Calculated properties

Crystal & Symmetry & Theory & Result \\
\hline
LiInBi & F-43m & DFT-r2SCAN & volume of the unit cell 299.3 Å³; number of atoms in the cell 12 \\
IrPtCo$_{6}$Si$_{4}$ & Pm & DFT-PBEsol & unit cell volume 135.4 Å³; number of formula units Z 1; volume per atom 11.28 Å³ \\
Zr2TcAl3 & P63/mmc & DFT-r2SCAN & unit-cell volume (12 atoms) 208.7 Å³ \\
Cs$_{2}$NbO$_{3}$F & Cm & DFT-r2SCAN & unit cell volume 262.8 Å³; number of atoms in the cell 14 \\
HfMnRh$_{2}$ & Fm$\bar{3}$m & DFT-PBEsol & unit cell volume 243.4 Å³; number of atoms in the cell 16; volume per atom 15.21 Å³ \\
BCT-zinc oxide & - & MACE-MPA-0 (machine-learned potential) & unit-cell volume 104.3 Å³; number of atoms in the cell 8; volume per atom 13.04 Å³ \\
Ba$_{2}$YGaS$_{5}$ & Cmc2$_{1}$ & r2SCAN+rVV10 & volume of the conventional unit cell (36 atoms) 936.0 Å³ \\
ordered AlP$_{0.25}$As$_{0.75}$ & Cc & GFN1-xTB (tight binding) & unit cell volume 689.2 Å³; number of atoms in the cell 32; volume per atom 21.54 Å³ \\